orthorhombic Sr2YMnS5 in Cmc2_1 by r2SCAN -> vibrational free energy (50 K) 32 meV/atom, vibrational free energy (100 K) 28 meV/atom, vibrational free energy (200 K) 9 meV/atom, vibrational free energy (298 K) -21 meV/atom, vibrational free energy (600 K) -155 meV/atom, vibrational free energy (1000 K) -391 meV/atom
orthorhombic Cs2SiP2 in Ibam by r2SCAN+rVV10 -> vibrational free energy (50 K) 33 meV/atom, vibrational free energy (100 K) 27 meV/atom, vibrational free energy (200 K) 3 meV/atom, vibrational free energy (298 K) -32 meV/atom, vibrational free energy (600 K) -178 meV/atom, vibrational free energy (1000 K) -432 meV/atom
hexagonal W2Se3S in P-6m2 by r2SCAN+rVV10 -> vibrational free energy (50 K) 39 meV/atom, vibrational free energy (100 K) 36 meV/atom, vibrational free energy (200 K) 22 meV/atom, vibrational free energy (298 K) -3 meV/atom, vibrational free energy (600 K) -121 meV/atom, vibrational free energy (1000 K) -335 meV/atom
alpha-CaZn2(PO4)2 by r2SCAN -> vibrational free energy (50 K) 85 meV/atom, vibrational free energy (100 K) 83 meV/atom, vibrational free energy (200 K) 74 meV/atom, vibrational free energy (298 K) 58 meV/atom, vibrational free energy (600 K) -22 meV/atom, vibrational free energy (1000 K) -182 meV/atom
trigonal NaCaLaH6 in P3 by r2SCAN -> vibrational free energy (50 K) 113 meV/atom, vibrational free energy (100 K) 111 meV/atom, vibrational free energy (200 K) 104 meV/atom, vibrational free energy (298 K) 91 meV/atom, vibrational free energy (600 K) 26 meV/atom, vibrational free energy (1000 K) -107 meV/atom
LiBaF3 in Pm-3m by r2SCAN -> vibrational free energy (50 K) 45 meV/atom, vibrational free energy (100 K) 43 meV/atom, vibrational free energy (200 K) 30 meV/atom, vibrational free energy (298 K) 8 meV/atom, vibrational free energy (600 K) -101 meV/atom, vibrational free energy (1000 K) -304 meV/atom
rhombohedral CdAl4Sb4S in R3m by r2SCAN+rVV10 -> vibrational free energy (50 K) 35 meV/atom, vibrational free energy (100 K) 31 meV/atom, vibrational free energy (200 K) 11 meV/atom, vibrational free energy (298 K) -19 meV/atom, vibrational free energy (600 K) -153 meV/atom, vibrational free energy (1000 K) -389 meV/atom
KOH in P21/c by r2SCAN -> vibrational free energy (50 K) 128 meV/atom, vibrational free energy (100 K) 126 meV/atom, vibrational free energy (200 K) 113 meV/atom, vibrational free energy (298 K) 92 meV/atom, vibrational free energy (600 K) -3 meV/atom, vibrational free energy (1000 K) -179 meV/atom
cubic HgCd3Se4 in P-43m by r2SCAN+rVV10 -> vibrational free energy (50 K) 20 meV/atom, vibrational free energy (100 K) 12 meV/atom, vibrational free energy (200 K) -18 meV/atom, vibrational free energy (298 K) -60 meV/atom, vibrational free energy (600 K) -230 meV/atom, vibrational free energy (1000 K) -517 meV/atom
In8SbAs7 in F-43m by r2SCAN+rVV10 -> vibrational free energy (50 K) 25 meV/atom, vibrational free energy (100 K) 19 meV/atom, vibrational free energy (200 K) -5 meV/atom, vibrational free energy (298 K) -40 meV/atom, vibrational free energy (600 K) -192 meV/atom, vibrational free energy (1000 K) -454 meV/atom
rhombohedral BiNiIn2O6 in R3 by r2SCAN+U -> vibrational free energy (50 K) 54 meV/atom, vibrational free energy (100 K) 52 meV/atom, vibrational free energy (200 K) 41 meV/atom, vibrational free energy (298 K) 22 meV/atom, vibrational free energy (600 K) -77 meV/atom, vibrational free energy (1000 K) -264 meV/atom
monoclinic SrHg2O2Cl2 in P2_1/c by r2SCAN -> vibrational free energy (50 K) 35 meV/atom, vibrational free energy (100 K) 30 meV/atom, vibrational free energy (200 K) 8 meV/atom, vibrational free energy (298 K) -24 meV/atom, vibrational free energy (600 K) -164 meV/atom, vibrational free energy (1000 K) -408 meV/atom
monoclinic Ba2Mn(PO4)2 in P2_1/c by r2SCAN+U -> vibrational free energy (50 K) 77 meV/atom, vibrational free energy (100 K) 75 meV/atom, vibrational free energy (200 K) 62 meV/atom, vibrational free energy (298 K) 43 meV/atom, vibrational free energy (600 K) -50 meV/atom, vibrational free energy (1000 K) -227 meV/atom
orthorhombic Si(NH3)2F4·2NH3 in Cmce by r2SCAN+rVV10 -> vibrational free energy (50 K) 219 meV/atom, vibrational free energy (100 K) 218 meV/atom, vibrational free energy (200 K) 212 meV/atom, vibrational free energy (298 K) 201 meV/atom, vibrational free energy (600 K) 145 meV/atom, vibrational free energy (1000 K) 34 meV/atom
orthorhombic CuHg2AlTe4 in Pmn2_1 by r2SCAN+rVV10 -> vibrational free energy (50 K) 20 meV/atom, vibrational free energy (100 K) 12 meV/atom, vibrational free energy (200 K) -18 meV/atom, vibrational free energy (298 K) -60 meV/atom, vibrational free energy (600 K) -232 meV/atom, vibrational free energy (1000 K) -520 meV/atom
rhombohedral CoIn2SnO6 in R3 by r2SCAN+U -> vibrational free energy (50 K) 63 meV/atom, vibrational free energy (100 K) 61 meV/atom, vibrational free energy (200 K) 52 meV/atom, vibrational free energy (298 K) 35 meV/atom, vibrational free energy (600 K) -53 meV/atom, vibrational free energy (1000 K) -226 meV/atom